Simulation summary

r2SCAN+rVV10 predicts that CuAlI2Br2 (C2) has a mean net atomic charge of Cu from Bader analysis of 0.46 e, a mean net atomic charge of Al from Bader analysis of 2.27 e, a mean net atomic charge of I from Bader analysis of -0.62 e and a mean net atomic charge of Br from Bader analysis of -0.74 e.